Crystal & Symmetry & Method & Result \\
\hline
SrLa$_{2}$WO$_{7}$ & P2$_{1}$/c & r2SCAN meta-GGA & optical permittivity ε$_{opt}$ 4.46; ionic part of the relative permittivity 21.1; real part of the refractive index 2.11; double refraction 0.037; below-bandgap Fresnel reflectance 0.128; electronic contribution to the polarizability 20.0 Å³ per formula unit \\
Ta2FePdSn2 & I-42d & r2SCAN meta-GGA & optical permittivity ε$_{opt}$ 21.1; ionic part of the relative permittivity 11.6; real part of the refractive index 4.59; double refraction 0.009; below-bandgap Fresnel reflectance 0.412; electronic contribution to the polarizability 23.2 Å³ per formula unit \\
BaTa2F12 & P1 & HSE06 hybrid DFT & optical permittivity ε$_{opt}$ 2.06; real part of the refractive index 1.44; double refraction 0.017; below-bandgap Fresnel reflectance 0.032; electronic contribution to the polarizability 15.5 Å³ per formula unit \\
La$_{2}$SF$_{4}$ & R-3m & r2SCAN meta-GGA & optical permittivity ε$_{opt}$ 3.84; ionic part of the relative permittivity 12.3; real part of the refractive index 1.96; double refraction 0.063; below-bandgap Fresnel reflectance 0.105; electronic contribution to the polarizability 13.1 Å³ per formula unit \\